Calculated properties

compound, symmetry, case, theory, highest directional κL at 300 K (r2SCAN+vdW) [W/mK], "isotopically pure average lattice thermal conductivity at 300 K (r2SCAN, BTE) [W/mK]", four-phonon (4ph) share of scattering among the phonons responsible for heat transport at 300 K from the Peierls–Boltzmann equation in r2SCAN [%], "phonon mean free path at 50% cumulative lattice thermal conductivity at 300 K (BTE, r2SCAN) [nm]"
DyOCl, "R-3m, #166", temperature: 300, r2SCAN+rVV10, 19.4, 13.65, 4, 46.1